Computed values

compound & space group & case & method & remark & surface energy γ [J/m²] \\
\hline
CdAlSiAs3 & P31, trigonal & (10-11) surface & r2SCAN & may be polar & 0.8 \\
Sm2Ir3Ga9 & Cmcm & (310) surface & r2SCAN & - & 1.4 \\
Ti6C3N2 & C2/m & (001) surface, ending in half a plane of N over 3 Ti & r2SCAN & - & 2.9 \\
TiB12 & Fm-3m, cubic & (331) surface & r²SCAN+rVV10 & - & 2.7 \\
Ir3Cu4Al3 & P2/m, monoclinic & (100) surface, t_film = 16.9 Å & r²SCAN+SOC & doubtful: it includes the strain energy of another functional's geometry & 1.9 \\
Sc2Zr2Co2In5 & Pbam & (100) surface & r2SCAN & - & 0.8 \\
Sr2Cd15Sn2 & R-3m & (11-20) surface & r2SCAN & - & 0.6 \\
Ca2MoO5 & C2, monoclinic & (111) surface & r2SCAN & - & 0.8 \\
Ca2NiAl3 & P63/mmc, hexagonal & (10-11) surface, top layer a half-occupied layer of Ni, then Al & r2SCAN & - & 1.1 \\
NiAu4Cu5 & P4/mmm, tetragonal & (101) surface, t_film = 11.0 Å & BEEF-vdW & doubtful: it includes the strain energy of another functional's geometry & 1.2 \\
TaIr2Zn & I4/mmm, tetragonal & (110) surface & r2SCAN & - & 2.8 \\
SrHoCuFeO5 & P4mm, tetragonal & (100) surface & r²SCAN+U & - & 1.3 \\